r2SCAN gives tetragonal CuLa<sub>2</sub>Pt<sub>4</sub>Si<sub>3</sub> (No. 115) a magnitude of the Cu quadrupole coupling constant of 15.9 MHz and a highest zero-field quadrupole resonance frequency of the Cu nuclei of 7.97 MHz.
r2SCAN predicts that tetragonal Ag<sub>4</sub>AlIn<sub>3</sub>Sr<sub>2</sub> (No. 115) has a magnitude of the Al quadrupole coupling constant of 3.79 MHz and a highest zero-field quadrupole resonance frequency of the Al nuclei of 1.14 MHz.
r2SCAN gives tetragonal As<sub>4</sub>Cu<sub>3</sub>Sr<sub>2</sub>Zn (No. 115) a magnitude of the Zn quadrupole coupling constant of 1.17 MHz and a highest zero-field quadrupole resonance frequency of the Zn nuclei of 0.352 MHz.
r2SCAN gives tetragonal Ge<sub>4</sub>La<sub>2</sub>MnPd<sub>3</sub> (No. 115) a magnitude of the Mn quadrupole coupling constant of 1.76 MHz and a highest zero-field quadrupole resonance frequency of the Mn nuclei of 0.527 MHz.
r2SCAN gives tetragonal CaGa<sub>4</sub>Nb<sub>2</sub> (No. 139) a magnitude of the Nb quadrupole coupling constant of 75.4 MHz, a highest zero-field quadrupole resonance frequency of the Nb nuclei of 12.6 MHz, a gallium electric field gradient (V<sub>zz</sub>) of -9.86 ×10²¹ V/m², an electric field gradient asymmetry η at the gallium nucleus of 0.37, a magnitude of the Ga quadrupole coupling constant of 40.8 MHz and a highest zero-field quadrupole resonance frequency of the Ga nuclei of 20.8 MHz.
r2SCAN predicts that tetragonal CoMn<sub>2</sub>V (No. 123) has a magnitude of the Mn quadrupole coupling constant of 7.63 MHz, a highest zero-field quadrupole resonance frequency of the Mn nuclei of 2.29 MHz, a cobalt electric field gradient (V<sub>zz</sub>) of 0.13 ×10²¹ V/m², an electric field gradient asymmetry η at the cobalt nucleus of 0.00, a magnitude of the Co quadrupole coupling constant of 1.30 MHz and a highest zero-field quadrupole resonance frequency of the Co nuclei of 0.279 MHz.
r2SCAN predicts that BaSrLa4O8 (Pmc21) has a magnitude of the Sr quadrupole coupling constant of 39.5 MHz and a highest zero-field quadrupole resonance frequency of the Sr nuclei of 6.59 MHz.
r2SCAN predicts that Ba2ZnReO6 (Fm-3m) has a magnitude of the Zn quadrupole coupling constant of 0.659 MHz, a highest zero-field quadrupole resonance frequency of the Zn nuclei of 0.198 MHz, an oxygen electric field gradient (V<sub>zz</sub>) of 4.83 ×10²¹ V/m², an electric field gradient asymmetry η at the oxygen nucleus of 0.48, a magnitude of the O quadrupole coupling constant of 2.99 MHz and a highest zero-field quadrupole resonance frequency of the O nuclei of 0.861 MHz.
r2SCAN predicts that monoclinic O<sub>6</sub>Sr<sub>2</sub>TaTm (No. 14) has a magnitude of the Ta quadrupole coupling constant of 228 MHz and a highest zero-field quadrupole resonance frequency of the Ta nuclei of 46.5 MHz.
r2SCAN+U gives orthorhombic CrF<sub>8</sub>Sn<sub>2</sub>Sr (No. 47) a magnitude of the Cr quadrupole coupling constant of 22.0 MHz, a highest zero-field quadrupole resonance frequency of the Cr nuclei of 11.5 MHz, a tin electric field gradient (V<sub>zz</sub>) of -9.43 ×10²¹ V/m² and an electric field gradient asymmetry η at the tin nucleus of 0.89.
r2SCAN+U predicts that cubic C<sub>2</sub>ClCoNa<sub>3</sub>O<sub>6</sub> (No. 203) has a magnitude of the Co quadrupole coupling constant of 95.0 MHz, a highest zero-field quadrupole resonance frequency of the Co nuclei of 20.4 MHz, a carbon electric field gradient (V<sub>zz</sub>) of 3.05 ×10²¹ V/m², an electric field gradient asymmetry η at the carbon nucleus of 0.00, an oxygen electric field gradient (V<sub>zz</sub>) of -13.0 ×10²¹ V/m² and an electric field gradient asymmetry η at the oxygen nucleus of 0.96.
r2SCAN predicts that tetragonal Bi<sub>2</sub>Cu<sub>2</sub>O<sub>2</sub>STe (No. 99) has a magnitude of the S quadrupole coupling constant of 3.91 MHz and a highest zero-field quadrupole resonance frequency of the S nuclei of 1.95 MHz.